Simulation summary

* LiBe4H5(BH4)4 in P-4: r2SCAN, harmonic high-to-low edge ratio of the lowest-lying vibrational band gap at the r2SCAN level (1 if no gap opens) 1.12, r2SCAN-calculated energy of zero-point motion 199.3 meV atom⁻¹, r2SCAN vibrational entropy at 298 K 306 J/(mol K)
* defect chalcopyrite Al₂ZnTe₄: GGA-PBEsol frequency of the lowest Γ-point optical mode (negative values denote imaginary frequencies) 60.60 cm-1, directionally averaged linear coefficient of thermal expansion (CTE) at room temperature 8.166 ppm/K, Gruneisen gamma at room temperature 0.648, Cp(300 K) 164.71 J/(mol K), entropy at 298.15 K 272.37 J/(mol K)